First-principles data

## Na₂HfO₃ in Pnma
HSE06 results
computed band gap E_g: 5.1 eV

## BaSr₃CaO₅ in Cm
HSEsol+SOC results
computed band gap E_g: 3.9 eV

## iridarsenite (IrAs₂) in P2₁/c
HSEsol results
computed band gap E_g: 1.5 eV
measured: optical gap = 1.0 eV (298 K, approximate)

## C₁₅H₁₃FN₂S in P1̄
HSE06 results
computed band gap E_g: 3.6 eV